DFT results

With r²SCAN, we obtain for FeZr2Ge in P2_1/m, no. 11 a total magnetic moment of 0.00 μB/formula unit.